r2SCAN meta-GGA gives Rh3Ir2Pt4 (C2/m, No. 12) an unscreened intraband plasma energy of 6.51 eV, a minimum unscreened plasma energy over polarizations of 5.83 eV, a LSPR quality factor −ε′/ε″ (λ = 633 nm) of 0.96, a solar-weighted absorptance of an optically thick sample of 18 %, a daylight transmittance of a 10 nm film of 11 % and a width of the hyperbolic region of 0.00 eV.
PBE0 predicts that the Ti_{Al}–Zn_{Al} complex in 2H-aluminum nitride has a binding energy of the complex (Ti_{Al}^+ + Zn_{Al}^0 → (Ti_{Al}-Zn_{Al})^+, isolated defects minus complex) of 0.18 eV, a binding energy of the complex (Ti_{Al}^+ + Zn_{Al}^- → (Ti_{Al}-Zn_{Al})^0, isolated defects minus complex) of 0.68 eV and a binding energy of the complex (Ti_{Al}^0 + Zn_{Al}^- → (Ti_{Al}-Zn_{Al})^-, isolated defects minus complex) of 0.14 eV.
r2SCAN meta-GGA gives a (11-20) slab of RuCoPbO6 (P312, No. 149) (5.0 Å thick) a conduction band minimum below the vacuum level of 5.5 eV.
r2SCAN+rVV10 gives KInTe2 (I4/mcm, No. 140) a square root of the per-axis mean-square displacement (MSD) of K at 0 K of 0.068 angstrom, a square root of the per-axis mean-square displacement (MSD) of In at 0 K of 0.044 angstrom and a square root of the per-axis mean-square displacement (MSD) of Te at 0 K of 0.044 angstrom.
r2SCAN with HSE06 band edges predicts that a Ba/Si (111) Schottky junction has a Schottky barrier to the conduction band of 0.375 eV and a Schottky barrier to the valence band of 0.744 eV.
r2SCAN meta-GGA predicts that a (10-11) slab of Chevrel-phase AgMo6S8 (terminated by S over MoS) has a vacuum work function of 5.3 eV.
r2SCAN meta-GGA predicts that USbAs (P4/nmm, No. 129) has an electronic density of states N(E_F) with SO coupling of 0.34 per eV per atom.
HSE06+SOC gives the interface of Cd0.25Mg0.75S0.1875Te0.8125 with MgTe0.8125S0.1875, strained to CdTe (001) a conduction band step from Cd0.25Mg0.75S0.1875Te0.8125 to MgTe0.8125S0.1875 of 0.363 eV, a valence band step from MgTe0.8125S0.1875 to Cd0.25Mg0.75S0.1875Te0.8125 of 0.117 eV, a computed E_g(Cd0.25Mg0.75S0.1875Te0.8125) of 2.196 eV and a computed E_g(MgTe0.8125S0.1875) of 2.677 eV.
r2SCAN+rVV10 predicts that Sr2AgAuBi2 (P3m1, No. 156) has an interband imaginary permittivity ε″ at 0.5 eV of 6.2, an interband imaginary permittivity ε″ at 0.75 eV of 10, an interband imaginary permittivity ε″ at 1 eV of 9.1, an interband imaginary permittivity ε″ at 1.25 eV of 7.6, an interband imaginary permittivity ε″ at 1.5 eV of 6.9 and an interband imaginary permittivity ε″ at 2 eV of 22.
r2SCAN meta-GGA gives amorphous ZrO2 with a largely disordered Y3Nb metal gate (remark: a learned potential made the glass; this method failed its lab check) a gate electrode EWF of 3.530 eV.
HSE06 hybrid DFT predicts that Cu7P12S9Br7 (P6_3mc, No. 186) has a computed E_gap of 2.5 eV.
r2SCAN+rVV10 gives ZnInGaTe4 (I-4, No. 82) a computed direct-gap volume deformation potential a_V of -2.16 eV and a bulk modulus −V(∂P/∂V) of 33.6 GPa.
r2SCAN+SOC predicts that Nb6TaZn (I4/mmm, No. 139) has a density of states within about 0.2 eV of the Fermi energy of 1.150 states/eV per atom.
HSE06+SOC gives GaAs/In0.5Al0.5P on GaAs(110) a valence band step from In0.5Al0.5P to GaAs of 0.750 eV, a computed E_g(GaAs) of 1.304 eV and a computed E_g(In0.5Al0.5P) of 2.168 eV. When the interface of GaAs with In0.5Al0.5P is measured, the valence band offset is 0.62 eV (GaAs's edge is the higher).
MS1 predicts that TiRh2Sn (I4/mmm) has a formation enthalpy of -0.9 eV atom⁻¹.
r2SCAN meta-GGA predicts that Ca5P8 (C2/m, No. 12) has a compression modulus of 56 GPa.